DFT results

Compound & Symmetry & Case & Method & Remark & Result \\
\hline
BaAl2Se4 & #66 & mobile electrons & r²SCAN+SOC & - & thermopower at 600 K for a doping level of 1e+18 cm⁻³ -529 uV/K; thermopower at 600 K for a doping level of 1e+19 cm⁻³ -334 uV/K; thermopower at 600 K for a doping level of 1e+20 cm⁻³ -166 uV/K \\
Sr8P5F & #82 & free holes & HSE06+SOC & - & thermopower at 600 K for a doping level of 1e+18 cm⁻³ 631 uV/K; thermopower at 600 K for a doping level of 1e+19 cm⁻³ 433 uV/K; thermopower at 600 K for a doping level of 1e+20 cm⁻³ 241 uV/K; thermopower at 600 K for a doping level of 1e+21 cm⁻³ 79 uV/K \\
columbite-type zinc metavanadate & - & free holes & r²SCAN+SOC & - & thermopower at 600 K for a doping level of 1e+18 cm⁻³ 838 uV/K; thermopower at 600 K for a doping level of 1e+19 cm⁻³ 640 uV/K; thermopower at 600 K for a doping level of 1e+20 cm⁻³ 442 uV/K; thermopower at 600 K for a doping level of 1e+21 cm⁻³ 243 uV/K \\
MgSe2O5 & Pbcn & holes & r²SCAN+SOC & - & thermopower at 600 K for a doping level of 1e+18 cm⁻³ 656 uV/K; thermopower at 600 K for a doping level of 1e+19 cm⁻³ 458 uV/K; thermopower at 600 K for a doping level of 1e+20 cm⁻³ 264 uV/K; thermopower at 600 K for a doping level of 1e+21 cm⁻³ 96 uV/K \\
C12H12Br2CdN2O2 & P-1 & electrons & r²SCAN+SOC & - & thermopower at 600 K for a doping level of 1e+18 cm⁻³ -682 uV/K; thermopower at 600 K for a doping level of 1e+19 cm⁻³ -483 uV/K; thermopower at 600 K for a doping level of 1e+20 cm⁻³ -286 uV/K; thermopower at 600 K for a doping level of 1e+21 cm⁻³ -88 uV/K \\
AgAlSeS & #9 & free holes & r²SCAN+SOC & - & thermopower at 600 K for a doping level of 1e+18 cm⁻³ 762 uV/K; thermopower at 600 K for a doping level of 1e+19 cm⁻³ 564 uV/K; thermopower at 600 K for a doping level of 1e+20 cm⁻³ 367 uV/K; thermopower at 600 K for a doping level of 1e+21 cm⁻³ 177 uV/K \\
C8H4O4Sn & #5 & free holes & r²SCAN+SOC & The holes are so heavy that they may hop rather than move in bands, which the calculation assumes & thermopower at 600 K for a doping level of 1e+18 cm⁻³ 754 uV/K; thermopower at 600 K for a doping level of 1e+19 cm⁻³ 556 uV/K; thermopower at 600 K for a doping level of 1e+20 cm⁻³ 356 uV/K; thermopower at 600 K for a doping level of 1e+21 cm⁻³ 148 uV/K \\
BaIn2(P2O7)2 & #15 & free holes & HSE06+SOC & The holes are so heavy that they may hop rather than move in bands, which the calculation assumes & thermopower at 600 K for a doping level of 1e+18 cm⁻³ 762 uV/K; thermopower at 600 K for a doping level of 1e+19 cm⁻³ 563 uV/K; thermopower at 600 K for a doping level of 1e+20 cm⁻³ 365 uV/K; thermopower at 600 K for a doping level of 1e+21 cm⁻³ 164 uV/K \\